When Al4NiRhRu2 [#65] is calculated with PBEsol, the unit-cell volume is 205.9 Å³, the number of atoms in the cell is 16 and the volume per atom is 12.87 Å³.

We ran PET-OMat-S (machine-learned potential) on HfVO4 [P-4m2] and found that its unit cell volume is 62.94 Å³ and its number of atoms in the cell is 6.

We ran r2SCAN on Na2S4SrZn2 [#12] and found that its unit cell volume is 423.0 Å³ and its number of formula units Z is 2.

When Cu2HgSeSnTe3 [#8] is calculated with SG4, the volume of the unit cell (16 atoms) is 448.2 Å³.

We ran r2SCAN on CdH5KNa2 [#71] and found that its volume of the conventional unit cell is 263.8 Å³ and its number of atoms in the cell is 18.

We ran HSE06 on As2BaOTi2 [#123] and found that its unit-cell volume (Z = 1) is 118.9 Å³.

We ran MACE-MPA-0 (machine-learned potential) on Ge4SiSn [#44] and found that its unit-cell volume is 294.3 Å³, its number of atoms in the cell is 12 and its volume per atom is 24.53 Å³.

We ran LDA on rock salt lead monotelluride and found that its cell volume (Z = 4) is 258.7 Å³.